Computed values

Calculations on indium aluminum gallium oxide (InAl2GaO6) (R3, rhombohedral) with PBEsol yield a unit cell volume (hexagonal axes, 30 atoms) of 294.7 Å³.
Calculations on Zn4MoN4 (P21/c) with r²SCAN yield a unit cell volume (36 atoms) of 465.8 Å³.